compound; symmetry; system; functional; isomer shift against CaSnO3 or SnO2 (Sn) [mm/s]; quadrupole splitting (Sn) [mm/s]; field gradient Vzz (Sn) [×10²¹ V/m²]; field gradient's asymmetry (Sn)
Sn2IrSr; Cmcm, No. 63; recoil-free γ-ray resonance absorption by tin-119; r²SCAN; 1.84; -1.12; 13.3; 0.31